DFT results

DFT-r2SCAN run on MgSnO3 (magnesium tin oxide) (No. 14) finished: unit cell volume (20 atoms) = 218.4 Å³
DFT-PBE run on Ge3N4 (No. 220) finished: unit cell volume (28 atoms) = 332.3 Å³
MACE-MPA-0 (machine-learned potential) run on HgTlN3O6 (R3) finished: unit cell volume (hexagonal axes) = 508.4 Å³, number of formula units Z = 3, volume per atom = 15.41 Å³
DFT-r2SCAN run on La3Zr5Ta2 (P2/m) finished: unit cell volume (10 atoms) = 257.8 Å³, volume per atom = 25.78 Å³
DFT-PBE run on Zr3Si2 (zirconium silicide) (No. 127) finished: unit cell volume (Z = 2) = 188.3 Å³, volume per atom = 18.83 Å³
SevenNet-l3i5 (machine-learned potential) run on Sc4Nb4BiAs3 (scandium niobium bismuth arsenide) (No. 38) finished: unit cell volume = 481.1 Å³, number of formula units Z = 2
DFT-PBE run on YZn3C2 (P6/mmm) finished: unit cell volume = 79.25 Å³, number of atoms in the cell = 6, volume per atom = 13.21 Å³
vdW-DF3-opt1 run on Hf-Ir compound HfIr (No. 51) finished: unit cell volume = 68.83 Å³, number of formula units Z = 2
r2SCAN+rVV10 run on RbEuZnSe3 (rubidium europium zinc selenide) (No. 63) finished: unit cell volume (Z = 4) = 697.2 Å³
PET-OMAD-S (machine-learned potential) run on Ti2NSb (No. 194) finished: unit cell volume = 113.0 Å³, number of atoms in the cell = 8, volume per atom = 14.13 Å³
mBEEF run on Hf2GeSb3 (No. 115) finished: unit cell volume (6 atoms) = 128.5 Å³, volume per atom = 21.42 Å³
SevenNet-0 (machine-learned potential) run on Sr-Ni compound SrNi3 (No. 166) finished: unit cell volume (hexagonal axes, Z = 3) = 218.7 Å³
DFT-PBEsol run on Nb-Rh compound Nb3Rh (No. 225) finished: unit cell volume = 261.4 Å³, number of formula units Z = 4
r2SCAN+rVV10 run on YAgTe2 (P3m1) finished: unit cell volume (Z = 1) = 125.3 Å³
DFT-r2SCAN run on Pd6AuCu2Sn3 (Pmmm) finished: unit cell volume = 190.3 Å³, number of formula units Z = 1, volume per atom = 15.85 Å³
PET-OMAD-S (machine-learned potential) run on Li2HfV (Pmmm) finished: unit cell volume = 66.83 Å³, number of formula units Z = 1, volume per atom = 16.71 Å³
DFT-PBE run on Os-Al compound OsAl3 (No. 194) finished: unit cell volume = 125.5 Å³, number of atoms in the cell = 8
optPBE-vdW run on C15 CaNi2 finished: unit cell volume = 374.9 Å³, number of formula units Z = 8
RPBE run on rock salt CsF (No. 225) finished: unit cell volume = 243.2 Å³, number of formula units Z = 4
DFT-r2SCAN run on Ac(SeO3)Cl (No. 62) finished: unit cell volume = 545.3 Å³, number of atoms in the cell = 24
DFT-r2SCAN run on FeGaGe (I4mm) finished: unit cell volume = 81.48 Å³, number of atoms in the cell = 6
DFT-r2SCAN run on HfMo3C2N2 (No. 164) finished: unit cell volume = 85.76 Å³, number of formula units Z = 1
r2SCAN+rVV10 run on PuBr3-type DyCl3 finished: unit cell volume = 376.2 Å³, number of atoms in the cell = 16
SCAN run on zinc blende BSb finished: unit cell volume (8 atoms) = 145.3 Å³
DFT-PBE run on CdSnO3 (Pnma) finished: unit cell volume = 250.6 Å³, number of atoms in the cell = 20
DFT-r2SCAN run on Sc4CS3 (I4/mmm) finished: unit cell volume = 265.9 Å³, number of atoms in the cell = 16
BEEF-vdW run on BiInTe2 (bismuth indium telluride) (No. 166) finished: unit cell volume (hexagonal axes) = 434.2 Å³, number of formula units Z = 3
r2SCAN+rVV10 run on Si6C8N3F15 (No. 143) finished: unit cell volume (Z = 2) = 783.4 Å³
vdW-DF-C09 run on ScGeSbS4 (No. 160) finished: unit cell volume (hexagonal axes) = 455.3 Å³, number of formula units Z = 3
DFT-PBEsol run on Y-Rh-Zn compound YRhZn (No. 63) finished: unit cell volume (Z = 4) = 219.2 Å³, volume per atom = 18.27 Å³
DFT-r2SCAN run on In4Al2NSb2As3 (No. 6) finished: unit cell volume = 313.2 Å³, number of atoms in the cell = 12, volume per atom = 26.10 Å³
DFT-HSE06 run on Na3RbAg2Bi2 (Pm) finished: unit cell volume = 251.0 Å³, number of formula units Z = 1